Formula  Space group  Functional  Cell volume V [Å³]  Number of atoms in the cell  Volume per atom [Å³]
Ag4 Se2 Te1  P1, no. 1  DFT (r2SCAN)  328.2  14  23.44